Simulation summary

| compound | symmetry | system | method | result |
|---|---|---|---|---|
| WLiCl6 | No. 1 | - | r2SCAN+U+rVV10 | elastic constant C45 0.5 GPa; elastic constant C46 1.1 GPa; elastic constant C56 1.5 GPa |
| AgPdB2F8 | No. 12 | - | DFT-r2SCAN | volume 14.2 Å3/atom |
| Cu3PSe2S2 | No. 31 | Cu_i center | r2SCAN with HSE06 band edges | donor level (1+/0) above E_v 0.86 eV; donor level (1+/0) below E_c 0.72 eV; acceptor level (0/1-) above E_v 1.06 eV; acceptor level (0/1-) below E_c 0.51 eV |
| WTlH2Cl8 | No. 2 | - | r2SCAN+U+rVV10 | electron mass 8° off the [01−1] direction 1.1 m_0; electron mass 9° off the [011] direction 2.0 m_0; electron mass in a direction 6° away from the perpendicular to the b–c plane 13 m_0 |
| CaFeO2 | R-3m | - | DFT-r2SCAN | incompressibility 149 GPa |
| GaInZnTe2Se2 | No. 1 | at T = 600 K | r2SCAN+rVV10 | ω at 50% κ_ph accumulation 31 cm^-1; ω at 90% κ_ph accumulation 57 cm^-1 |
| ScSb3Se4Te2 | No. 8 | - | revPBE0 | theoretical band-gap energy 1.54 eV |
| lanthanum dititanate (La2Ti2O7) | No. 4 | H_i center | DFT-HSE06 | zero-phonon line (ZPL) for hole capture at q = 0 4.04 eV; Franck–Condon shift for hole capture at charge 0 0.97 eV; mean phonon energy of the q → q + 1 hole-capture transition with q = 0 84 meV; HR factor S, lower limit (h⁺ capture, charge state 0) 11.5; classical barrier for nonradiative hole capture in charge state 0 2.44 eV; E_em (radiative h⁺ capture, initial charge 0) 3.07 eV |